Simulation summary

Formula, Space group, System, Theory, Result
LiZrPtIn, F-43m, "temperature: 600, bands: hse06, carriers: holes, doping: 19", "AMSET without the carriers' screening of phonons (r2SCAN's bands fitted to HSE06's, with spin-orbit coupling)", mobility of holes at 600 K by AMSET 17 cm²/(V s); mobility of holes at 600 K by AMSET along the second-best axis 17 cm²/(V s); share of polar phonons in the pure crystal's scattering of holes at 600 K 92 %; rate at which polar phonons scatter holes in the pure crystal at 600 K 85.0 per ps; mobility with 10¹⁹ holes per cm³ at 600 K by AMSET 16 cm²/(V s); conductivity with 10¹⁹ holes per cm³ at 600 K by AMSET 25 S/cm
Sr5As3Cl, P63/mcm, -, "AMSET without the carriers' screening of phonons (r2SCAN's bands fitted to HSE06's, with spin-orbit coupling)", mobility of holes at 600 K by AMSET 32 cm²/(V s); peak power factor with holes at 600 K by AMSET 2.4 μW/(cm K²); Seebeck coefficient with 10¹⁹ holes per cm³ at 600 K by AMSET 208 μV/K; peak figure of merit with holes at 600 K for an assumed lattice 0.13; mobility of holes at 600 K by AMSET along the second-best axis 17 cm²/(V s); rate at which polar phonons scatter holes in the pure crystal at 600 K 241.2 per ps